Simulation summary

* MgCa23Ge4O32 [Cmmm]: HSE06 hybrid DFT density 3.54 g/cm³, energy above the lowest-energy combination of other phases 83 meV per atom
* Sn3Mg13B7 [P-3]: r2SCAN meta-GGA density 3.18 g/cm³, cohesive energy Ec 3.35 eV atom⁻¹, D(EF) 0.244 per eV per atom
* PdSr3Ba [Cmc21]: r2SCAN+rVV10 density 3.57 g/cm³
* silver gallium diselenide (AgGaSe2) [R-3m]: r2SCAN meta-GGA density 5.826 g/cm³, ⟨dNN⟩ 2.498 Å, a 3.786 Å, c-axis length 23.11 Å, average distance from the Se site to its 4 nearest neighbors 2.557 Å; vs expt.: AgGaSe2 (chalcopyrite, I-42d): density = 5.84 g/cm³ (X-ray)
* calcium metal (Ca) [Im-3m]: r2SCAN meta-GGA density 1.54 g/cm³, energy above the lowest-energy combination of other phases 16 meV per atom, D(EF) 1.51 per eV per atom; vs expt.: density = 1.52 g/cm³ (bcc, 753 K)
* HfZnO3 [R-3]: r2SCAN meta-GGA density 8.41 g/cm³, energy above the lowest-energy combination of other phases 114 meV per atom, cohesive energy Ec 6.09 eV atom⁻¹
* Al7Cu16Zr6 [Fm-3m]: r2SCAN meta-GGA density 6.97 g/cm³, energy above the lowest-energy combination of other phases -35 meV per atom, cohesive energy Ec 4.58 eV atom⁻¹, D(EF) 0.39 per eV per atom
* In2AgAsTe2 [I-4m2]: r2SCAN+rVV10 density 5.84 g/cm³, energy above the lowest-energy combination of other phases 11 meV per atom, cohesive energy Ec 3.07 eV atom⁻¹
* amorphous Si22.8Sr6Al4.9Ca3.7O62.6: r2SCAN+rVV10 (remark: a learned potential made the glass) density 2.856 g/cm³, elastic modulus (E) 68.963 GPa, average number of nearest neighbors per cation 4.681, bond length averaged over all bonds 1.971 Å, ΔEf -3.130 eV atom⁻¹
* palladium (Pd) [Fm-3m], NM calculation: r2SCAN+rVV10 density 11.98 g/cm³, cohesive energy Ec 4.42 eV atom⁻¹, D(EF) 2.288 per eV per atom; vs expt.: Pd (cubic, Fm-3m): density = 12 g/cm³ (293 K); Pd (fcc, Fm-3m): cohesive energy = 378.2 kJ/mol, or 3.92 eV per atom (heat of sublimation)
* Fe5Cu4 [I4/mmm]: r2SCAN meta-GGA density 8.36 g/cm³, energy above the lowest-energy combination of other phases 130 meV per atom, cohesive energy Ec 4.19 eV atom⁻¹, D(EF) 0.76 per eV per atom
* SnTe3 [P21/m]: r2SCAN+rVV10 density 6.21 g/cm³, energy above the lowest-energy combination of other phases 68 meV per atom, cohesive energy Ec 2.82 eV atom⁻¹, D(EF) 0.12 per eV per atom
* Pd10Mg2H [Cmm2]: r2SCAN meta-GGA density 8.75 g/cm³, energy above the lowest-energy combination of other phases 226 meV per atom, cohesive energy Ec 3.71 eV atom⁻¹, D(EF) 0.87 per eV per atom
* CaPd2Cu [I4/mmm]: r2SCAN meta-GGA density 7.96 g/cm³, energy above the lowest-energy combination of other phases 153 meV per atom, cohesive energy Ec 3.93 eV atom⁻¹, D(EF) 0.33 per eV per atom
* amorphous Sn23In12.4O64.6: r2SCAN+rVV10 (remark: a learned potential made the glass) density 6.693 g/cm³, elastic modulus (E) 119.701 GPa, average number of nearest neighbors per cation 5.841, bond length averaged over all bonds 2.099 Å, ΔEf -1.766 eV atom⁻¹
* NbRuWTe6 [Cm]: r2SCAN+rVV10 density 7.92 g/cm³, energy above the lowest-energy combination of other phases 134 meV per atom, cohesive energy Ec 4.32 eV atom⁻¹
* Cr3MgSe4 [Pm-3m]: r2SCAN meta-GGA density 5.35 g/cm³, energy above the lowest-energy combination of other phases 31 meV per atom, cohesive energy Ec 3.66 eV atom⁻¹, D(EF) 0.30 per eV per atom
* AgCaSi2 [P21/m]: r2SCAN meta-GGA density 4.21 g/cm³, cohesive energy Ec 3.90 eV atom⁻¹, D(EF) 0.176 per eV per atom
* amorphous Ge27Se50Te23: r2SCAN+rVV10 (remark: a learned potential made the glass) density 4.54 g/cm³
* Cu3SiSe4 [I-42m]: r2SCAN meta-GGA density 5.41 g/cm³, energy above the lowest-energy combination of other phases -16 meV per atom, cohesive energy Ec 3.67 eV atom⁻¹, D(EF) 0.69 per eV per atom
* NiAs-type magnesium selenide [P63/mmc]: r2SCAN meta-GGA density 4.19 g/cm³, energy above the lowest-energy combination of other phases 25 meV per atom, cohesive energy Ec 3.57 eV atom⁻¹; vs expt.: MgSe (cubic): density = 4.2 g/cm³; MgSe (phase not stated): cohesive energy = 662 kJ/mol (heats of formation)
* WUC2 [Pnma]: r2SCAN+rVV10 density 14.70 g/cm³, energy above the lowest-energy combination of other phases -156 meV per atom, cohesive energy Ec 7.84 eV atom⁻¹, D(EF) 0.56 per eV per atom
* Cr5O12 [Pbcn]: r2SCAN+U density 3.12 g/cm³, energy above the lowest-energy combination of other phases -7 meV per atom
* ScSiSe3 [R-3]: r2SCAN meta-GGA density 4.04 g/cm³, energy above the lowest-energy combination of other phases 4 meV per atom, cohesive energy Ec 4.47 eV atom⁻¹